* chalcopyrite BeSiAs<sub>2</sub>, p-type transport: r²SCAN + SOC maximum S²σ/τ at room temperature 9.2 ×10¹⁰ W/(m K² s), maximum S²σ/τ at 600 K 33 ×10¹⁰ W/(m K² s), maximum S²σ/τ at 900 K 65 ×10¹⁰ W/(m K² s)
* lithium azide [C2/m], conduction electrons: HSE06 + SOC maximum PF/τ at room temperature with a Seebeck coefficient of at least 100 μV/K in magnitude 12 ×10¹⁰ W/(m K² s)
* ordered AlSb<sub>0.5</sub>P<sub>0.5</sub> [P-4m2], conduction electrons: HSE06 + SOC maximum PF/τ at 900 K with a Seebeck coefficient of at least 100 μV/K in magnitude 24 ×10¹⁰ W/(m K² s)
* calcium dihydroxide-II, p-type transport: r²SCAN + SOC maximum S²σ/τ at room temperature 25 ×10¹⁰ W/(m K² s), maximum S²σ/τ at 600 K 39 ×10¹⁰ W/(m K² s), maximum S²σ/τ at 900 K 42 ×10¹⁰ W/(m K² s)
* CaPtP [Pmc2<sub>1</sub>], conduction electrons: HSE06 + SOC maximum S²σ/τ at room temperature 5.8 ×10¹⁰ W/(m K² s), maximum S²σ/τ at 600 K 15 ×10¹⁰ W/(m K² s), maximum S²σ/τ at 900 K 28 ×10¹⁰ W/(m K² s)
* zinc orthosilicate [R-3], conduction electrons: HSE06 + SOC maximum S²σ/τ at room temperature 2.6 ×10¹⁰ W/(m K² s), maximum S²σ/τ at 600 K 7.3 ×10¹⁰ W/(m K² s), maximum S²σ/τ at 900 K 13 ×10¹⁰ W/(m K² s)
* ScAgGe [P-62m], conduction electrons: r²SCAN + SOC (remark: The undoped crystal's own electrons and holes change the coefficient by 10 μV/K or more up to 10²¹ per cm³ at 300 K, up to 10²¹ at 600 K and up to 10²¹ at 900 K, and the second set's often at heavier doping and lower temperature too. Those values, of which some even have their sign reversed, hang on the overlap, and on giving electrons and holes the same relaxation time. r2SCAN can close a real gap. HSE06 gives these bands no gap) maximum S²σ/τ at room temperature 1.3 ×10¹⁰ W/(m K² s), maximum S²σ/τ at 600 K 2.7 ×10¹⁰ W/(m K² s), maximum S²σ/τ at 900 K 2.6 ×10¹⁰ W/(m K² s)
* RbSb<sub>2</sub>Se<sub>4</sub> [P-1], conduction electrons: HSE06 + SOC maximum S²σ/τ at room temperature 8.5 ×10¹⁰ W/(m K² s), maximum S²σ/τ at 600 K 21 ×10¹⁰ W/(m K² s), maximum S²σ/τ at 900 K 34 ×10¹⁰ W/(m K² s)
* ilmenite-type cadmium metagermanate, conduction electrons: HSE06 + SOC maximum S²σ/τ at room temperature 2.0 ×10¹⁰ W/(m K² s), maximum S²σ/τ at 600 K 5.6 ×10¹⁰ W/(m K² s), maximum S²σ/τ at 900 K 10 ×10¹⁰ W/(m K² s)
* Y4O4S3 [Amm2], electrons: HSE06 + SOC maximum S²σ/τ at room temperature 13 ×10¹⁰ W/(m K² s), maximum S²σ/τ at 600 K 34 ×10¹⁰ W/(m K² s), maximum S²σ/τ at 900 K 57 ×10¹⁰ W/(m K² s)
* RbNaTiO<sub>3</sub> [C2/c], conduction electrons: r²SCAN + SOC maximum S²σ/τ at room temperature 7.7 ×10¹⁰ W/(m K² s), maximum S²σ/τ at 600 K 15 ×10¹⁰ W/(m K² s), maximum S²σ/τ at 900 K 18 ×10¹⁰ W/(m K² s)
* NdCuW2O8 [P-1], holes: HSE06 hybrid DFT maximum S²σ/τ at room temperature 7.5 ×10¹⁰ W/(m K² s), maximum S²σ/τ at 600 K 12 ×10¹⁰ W/(m K² s), maximum S²σ/τ at 900 K 12 ×10¹⁰ W/(m K² s)